Compound  Space group  Functional  Remark  Result
Hf₃CuS₆  P31m, No. 157  DFT (PBEsol)  -  unit-cell volume (Z = 1) 197.4 Å³
Bi₂MgCa  P4/nmm, No. 129  DFT (PBEsol)  -  unit-cell volume (Z = 2) 229.8 Å³
clinopyroxene FeCaSi₂O₆  -  r2SCAN+D3  -  unit-cell volume 444.0 Å³; number of atoms in the cell 40; volume per atom 11.10 Å³
CuPt-ordered AlInP₂  R3m, No. 160  DFT (PBEsol)  -  unit-cell volume (hexagonal axes) 273.7 Å³; number of formula units Z 3; volume per atom 22.81 Å³
VTaO₅  P2/m, No. 10  r2SCAN+D3(BJ)  doubtful: it relaxed to a cell whose proportions differ from the given one's by over 8%  unit-cell volume 203.9 Å³; number of atoms in the cell 14
VAl₃O₆  C2, No. 5  r2SCAN+U  -  unit-cell volume (Z = 4) 394.4 Å³
Sn2WCrS8  Pmm2  DFT-LDA  doubtful: the cells may differ in a second way, such as a distortion that only some of them made, so their differences needn't come from the stated change  unit-cell volume 227.3 Å³; number of formula units Z 1; volume per atom 18.94 Å³
Ru₂Pd₂Ca₂SiGe₃  C2, No. 5  r2SCAN meta-GGA  -  unit-cell volume 356.6 Å³; number of atoms in the cell 20
BeCd2Zn5Se8  R3m  DFT (PBEsol)  -  unit-cell volume (hexagonal axes, Z = 3) 1105 Å³
TiYO₃  P1, No. 1  r2SCAN+U  -  unit-cell volume 129.9 Å³; number of formula units Z 2
rock-salt LaSb  -  PET-OMAD-S (machine-learned potential)  -  unit-cell volume 273.1 Å³; number of atoms in the cell 8
TiOCl  Pmmn, No. 59  r2SCAN+D3(BJ)  -  unit-cell volume 96.38 Å³; number of formula units Z 2; volume per atom 16.06 Å³
SnTiPb₂O₆  P4/mmm, No. 123  DFT (PBEsol)  -  unit-cell volume (10 atoms) 127.6 Å³
Al₄AgCuSr₂Si₂  C2, No. 5  PET-OMat-S (machine-learned potential)  -  unit-cell volume (Z = 2) 405.2 Å³
ZnPS3  C2/m  PET-MAD-S 1.6+D3(BJ) (machine-learned potential)  -  unit-cell volume 392.7 Å³; number of formula units Z 4
YNiO3  C2/m  r2SCAN+U  -  unit-cell volume (20 atoms) 211.4 Å³